First-principles data

Within DFT-PBEsol, YCdSn (Pnma, orthorhombic) is found to have a D_calc of 7.29 g/cm³ and a N(E_F) of 0.62 per eV per atom.

CrAsO3 (P-31c, trigonal) was studied in r2SCAN+rVV10, where its D_calc equals 4.52 g/cm³, its signed distance to the hull of all other phases (positive above) equals -4 meV per atom and its cohesive energy per atom equals 4.97 eV/atom.

CsCoFeO4 (I-4, tetragonal) was studied in DFT-r2SCAN, where its D_calc equals 3.66 g/cm³ and its cohesive energy per atom equals 4.35 eV/atom.

Within DFT-r2SCAN, NaLaTi2O6 (R32, rhombohedral) is found to have a D_calc of 5.10 g/cm³ and a cohesive energy per atom of 6.45 eV/atom.